| compound | space group | theory | result |
|---|---|---|---|
| Cs₂SrP₂O₆ | R3̄m | r²SCAN | Cs 5p orbital occupancy per atom 5.9; occupied Cs 5p band center relative to the valence band maximum -6.83 eV; P 3p orbital occupancy per atom 1.5; occupied P 3p band center relative to the valence band maximum -5.10 eV; O 2p orbital occupancy per atom 5.1; occupied O 2p band center relative to the valence band maximum -2.69 eV |
| CoNi₄Pt₇ | P1̄ | r²SCAN | Co 3d orbital occupancy per atom 7.6; band center ε_3d − E_F of occupied Co states -2.68 eV; Ni 3d orbital occupancy per atom 8.7; band center ε_3d − E_F of occupied Ni states -2.10 eV; Pt 5d orbital occupancy per atom 9.0; band center ε_5d − E_F of occupied Pt states -3.72 eV |
| Cs₃TeO₄Cl | P4̄3m | r²SCAN+rVV10 | Cs 5p orbital occupancy per atom 6.0; occupied Cs 5p band center relative to the valence band maximum -5.98 eV; Te 5s orbital occupancy per atom 0.7; occupied Te 5s band center relative to the valence band maximum -7.58 eV; Te 5p orbital occupancy per atom 1.4; occupied Te 5p band center relative to the valence band maximum -3.34 eV |
| LaCu₂In | Pmma | r²SCAN | In 5s orbital occupancy per atom 1.2; band center ε_5s − E_F of occupied In states -5.64 eV; In 5p orbital occupancy per atom 2.2; band center ε_5p − E_F of occupied In states -2.13 eV |
| Ca3La2Ge4 | P21/c | r²SCAN | La 5d orbital occupancy per atom 2.1; occupied La 5d band center relative to the valence band maximum -1.89 eV; La 4f orbital occupancy per atom 0.2; occupied La 4f band center relative to the valence band maximum -1.09 eV; Ge 4s orbital occupancy per atom 1.5; occupied Ge 4s band center relative to the valence band maximum -7.86 eV |
| C₈H₈N₂O₄ | P1̄ | r²SCAN+rVV10 | N 2p orbital occupancy per atom 2.8; occupied N 2p band center relative to the valence band maximum -6.63 eV |
| painite (CaAl₉ZrO₁₅(BO₃)) | - | r²SCAN | O 2p orbital occupancy per atom 5.1; occupied O 2p band center relative to the valence band maximum -2.45 eV |
| Ti₃CTe₃ | P2₁/m | r²SCAN+rVV10 | Te 5p orbital occupancy per atom 4.4; band center ε_5p − E_F of occupied Te states -3.08 eV |
| KNaNdNbO5 | P4/nmm | r²SCAN | O 2p orbital occupancy per atom 4.9; occupied O 2p band center relative to the valence band maximum -1.93 eV |
| C₁₂H₁₄N₂NiO₈ | P1̄ | r²SCAN+rVV10 | C 2p orbital occupancy per atom 2.5; occupied C 2p band center relative to the valence band maximum -5.56 eV; O 2p orbital occupancy per atom 4.9; occupied O 2p band center relative to the valence band maximum -4.15 eV |
| BaPt2In2 | I4/mmm | r²SCAN | In 5p orbital occupancy per atom 2.1; band center ε_5p − E_F of occupied In states -3.48 eV |
| CuHgSCl | Pbam | r²SCAN+rVV10 | Cu 3d orbital occupancy per atom 9.8; occupied Cu 3d band center relative to the valence band maximum -1.66 eV; Hg 5d orbital occupancy per atom 9.9; occupied Hg 5d band center relative to the valence band maximum -7.43 eV; S 3p orbital occupancy per atom 4.8; occupied S 3p band center relative to the valence band maximum -4.47 eV |
| RbPaNb₂O₈ | P3̄m1 | r²SCAN | Nb 4d orbital occupancy per atom 2.6; occupied Nb 4d band center relative to the valence band maximum -2.53 eV; O 2p orbital occupancy per atom 4.7; occupied O 2p band center relative to the valence band maximum -1.55 eV |
| Mg₁₄NbSb | P6̄m2 | r²SCAN | Nb 4d orbital occupancy per atom 5.3; band center ε_4d − E_F of occupied Nb states -1.20 eV; Sb 5s orbital occupancy per atom 1.9; band center ε_5s − E_F of occupied Sb states -9.81 eV; Sb 5p orbital occupancy per atom 4.8; band center ε_5p − E_F of occupied Sb states -3.43 eV |
| La₄ON₃ | Pm3̄m | r²SCAN | La 5d orbital occupancy per atom 1.4; band center ε_5d − E_F of occupied La states -2.66 eV; La 4f orbital occupancy per atom 0.2; band center ε_4f − E_F of occupied La states -2.42 eV; O 2p orbital occupancy per atom 4.8; band center ε_2p − E_F of occupied O states -4.78 eV |
| K₂CaV₂O₇ | P1̄ | r²SCAN | K 3p orbital occupancy per atom 6.0; occupied K 3p band center relative to the valence band maximum -11.21 eV; V 3d orbital occupancy per atom 3.0; occupied V 3d band center relative to the valence band maximum -2.80 eV; O 2p orbital occupancy per atom 4.9; occupied O 2p band center relative to the valence band maximum -1.74 eV |